r2SCAN predicts that orthorhombic KBa$_2$Nb$_3$O$_{10}$ (Amm2, No. 38) has a unit cell volume of 466.6 Å³ and a number of atoms in the cell of 32. PBEsol gives tetragonal LaYO$_2$Te (I4mm, No. 107) a unit cell volume (Z = 2) of 200.9 Å³. r2SCAN gives CuAu6Zn2 (P42/mnm) a unit cell volume (18 atoms) of 288.4 Å³. r2SCAN predicts that rhombohedral CdCl$_2$ (cadmium(II) chloride) (R-3m, No. 166) has a unit cell volume (hexagonal axes, 9 atoms) of 234.7 Å³. r2SCAN predicts that cubic TmHO (P-43m, No. 215) has a unit cell volume (12 atoms) of 145.6 Å³. PBEsol predicts that YLuO3 (P63/mmc) has a unit cell volume (10 atoms) of 144.5 Å³. r2SCAN predicts that trigonal MnFe$_2$Co$_3$ (P-3m1, No. 164) has a unit cell volume of 69.00 Å³, a number of formula units Z of 1 and a volume per atom of 11.50 Å³. MACE-MPA-0 (machine-learned potential) gives HfNb2Mo3 (Cmmm) a unit cell volume of 209.6 Å³ and a number of atoms in the cell of 12. r2SCAN+SOC predicts that orthorhombic TiHf$_2$ (Cmmm, No. 65) has a unit cell volume (12 atoms) of 246.1 Å³. r2SCAN+rVV10 gives PbZn2O4 (P4122) a unit cell volume (28 atoms) of 339.6 Å³ and a volume per atom of 12.13 Å³. AM05 predicts that tetragonal AuBr (gold monobromide) (I4$_1$/amd, No. 141) has a unit cell volume (16 atoms) of 485.3 Å³ and a volume per atom of 30.33 Å³. CHGNet 0.3.0 (machine-learned potential) gives rutile TaO2 (P42/mnm) a unit cell volume of 71.89 Å³ and a number of formula units Z of 2. r2SCAN+rVV10 predicts that orthorhombic Ca$_3$BrCl$_5$ (Cmmm, No. 65) has a unit cell volume of 1035 Å³ and a number of atoms in the cell of 36. r2SCAN gives Cd4SeS3 (P-43m) a unit cell volume of 210.3 Å³ and a number of formula units Z of 1. r2SCAN predicts that BaSr2CaMg4Co4Cd8 (I4/mmm) has a unit cell volume of 971.3 Å³ and a number of formula units Z of 2. SevenNet-l3i5 (machine-learned potential) gives monoclinic Li$_3$Al$_2$Bi$_2$ (C2/m, No. 12) (remark: doubtful: it relaxed to a cell whose proportions differ from the given one's by over 8%) a unit cell volume (14 atoms) of 348.8 Å³ and a volume per atom of 24.92 Å³. vdW-DF3-opt2 gives hexagonal TiTe$_2$ (titanium ditelluride) (P6$_3$/mmc, No. 194) a unit cell volume of 159.1 Å³, a number of formula units Z of 2 and a volume per atom of 26.51 Å³. r2SCAN predicts that monoclinic CsCu$_2$AuF$_8$ (C2/m, No. 12) has a unit cell volume of 360.5 Å³, a number of formula units Z of 2 and a volume per atom of 15.02 Å³. PBE gives cubic Ca$_2$HgPb (Fm-3m, No. 225) a unit cell volume of 466.7 Å³, a number of atoms in the cell of 16 and a volume per atom of 29.17 Å³. r2SCAN gives cubic Ga$_2$Sn (Fd-3m, No. 227) a unit cell volume (Z = 8) of 506.9 Å³. PET-OMAD-S (machine-learned potential) gives orthorhombic InB$_3$Sb$_4$ (Pmm2, No. 25) a unit cell volume (8 atoms) of 168.7 Å³ and a volume per atom of 21.08 Å³. r2SCAN gives rhombohedral ordered Cd$_{0.25}$Zn$_{0.75}$Te (R3m, No. 160) a unit cell volume (hexagonal axes, 24 atoms) of 724.0 Å³ and a volume per atom of 30.17 Å³. r2SCAN gives rhombohedral PbLa$_2$TiO$_6$ (R-3, No. 148) a unit cell volume (hexagonal axes) of 448.6 Å³ and a number of atoms in the cell of 30. r2SCAN+rVV10 predicts that orthorhombic ZnIn$_2$SnN$_4$ (Pmn2$_1$, No. 31) has a unit cell volume (16 atoms) of 230.2 Å³.